Calculated properties

Cr₂Ti₃GeO₁₁ (space group P1̄)
functional: HSE06, on the structure from r²SCAN+U, of the electrons alone, at long wavelengths
optical refractive index: 2.279
optical anisotropy Δn: 0.162